DFT results

1. F4Pb (#139): r²SCAN+D3(BJ) cell volume V (10 atoms) 142.4 Å³
2. AlNi2Ti (#225): r²SCAN-L volume of the conventional unit cell 201.9 Å³, number of atoms in the cell 16
3. AsPdZn (#216): LDA volume of the conventional unit cell (12 atoms) 201.0 Å³
4. Ga2NbO4 (#74): PBEsol unit cell volume 319.8 Å³, number of formula units Z 4
5. HfNi6Ti (#187): r²SCAN+rVV10 volume of the conventional unit cell 95.12 Å³, number of formula units Z 1
6. Ba5O14SrTi4 (#38): rigid-ion Morse (force field) unit cell volume 676.6 Å³, number of formula units Z 2
7. Au3In4Sn (P4mm): optB88-vdW conventional cell volume (Z = 1) 189.5 Å³
8. V2Se (P4/nmm): rVV10 volume of the conventional unit cell 98.37 Å³, number of formula units Z 2, volume per atom 16.39 Å³
9. Cu6Al19Se32 (Cm): r²SCAN volume of the unit cell 2687 Å³, number of atoms in the cell 114, volume per atom 23.57 Å³
10. NbSn2Te6 (#6): r²SCAN+rVV10 unit-cell volume 2208 Å³, number of atoms in the cell 72, volume per atom 30.66 Å³
11. Al5InP6 (#8): PBE volume of the unit cell 520.4 Å³, number of formula units Z 2, volume per atom 21.68 Å³
12. AlIn3N4 (#8): PET-OMat-S (machine-learned potential) cell volume V 233.4 Å³, number of formula units Z 2
13. Bi7In12Mg (#148): r²SCAN+rVV10 cell volume (hexagonal axes, Z = 3) 1729 Å³
14. CuGa2InO4 (#187): PBEsol cell volume 94.14 Å³, number of atoms in the cell 8
15. N10OSc6Ti6 (#12): r²SCAN volume of the unit cell 496.8 Å³, number of formula units Z 2
16. O3PbW (#221): TPSS volume of the unit cell (5 atoms) 64.32 Å³